DFT results

crystal, space group, method, result
CsCl-type ZrRu, -, DFT (LDA), cell volume V 33.20 Å³; number of atoms in the cell 2
Ca4Bi2PN, Amm2, PET-MAD-S 1.6 (machine-learned potential), volume of the unit cell 425.3 Å³; number of formula units Z 2; volume per atom 26.58 Å³
Ca2Pd3Sb2, C2/m, DFT-PBEsol, unit-cell volume (14 atoms) 295.8 Å³; volume per atom 21.13 Å³
Mg3Zr3N, Fd-3m, DFT (r2SCAN), cell volume (112 atoms) 2090 Å³
Cd3PbS3Se, "R3m, rhombohedral", PET-OMAD-S (machine-learned potential), unit cell volume (hexagonal axes) 665.7 Å³; number of formula units Z 3
GaTiZr, "I4/mmm, tetragonal", DFT (r2SCAN), cell volume (12 atoms) 224.2 Å³
Zn6La2Ge3, "P-62m, hexagonal", DFT (r2SCAN), unit cell volume (11 atoms) 210.9 Å³; volume per atom 19.17 Å³
FeNi3Te4, "P-43m, cubic", DFT (r2SCAN), unit cell volume 181.4 Å³; number of atoms in the cell 8
MgBF5, "C2/c, monoclinic", r2SCAN+rVV10, unit-cell volume (28 atoms) 314.7 Å³
Li2RbCsS2, "P4mm, tetragonal", DFT-PBEsol, cell volume 144.0 Å³; number of formula units Z 1; volume per atom 24.01 Å³
AgHgSbI6, R3, r2SCAN+rVV10, "cell volume V (hexagonal axes, 27 atoms) 982.8 Å³"
CuCo2Mo, "I4/mmm, tetragonal", SevenNet-l3i5 (machine-learned potential), cell volume V 97.13 Å³; number of atoms in the cell 8